r2SCAN meta-GGA gives Ti5MnIr4 in P4/mmm an average interband contribution to Im(ε) in the 800–2500 nm range of 41.
r2SCAN meta-GGA gives Hf₂TiIrO₈ in Cmm2, orthorhombic an enthalpy of formation of -2.86 eV atom⁻¹.